Simulation summary

At the r2SCAN level, WGe2 in P6_222 shows a spin polarisation of the current, negative for the minority spin of 0.00 %, a lowest plasma frequency of any direction of 1.31 eV, a highest plasma frequency of any direction of 1.72 eV, a resistivity times mean free path of 55.9 10⁻¹⁶ Ω m², a resistivity times mean free path, along the best axis of 49.0 10⁻¹⁶ Ω m² and a resistivity times mean free path, along the worst axis of 77.9 10⁻¹⁶ Ω m².